We ran DD-r2SCANH with spin-orbit coupling on ScInS3 [I41/amd] and found that its Eg^dir − Eg (DD-r2SCANH) is 0.00 eV.
We ran DD-r2SCANH with spin-orbit coupling on Al3CdLiAs4 [P-43m, no. 215] and found that its Eg^dir − Eg (DD-r2SCANH) is 0.00 eV.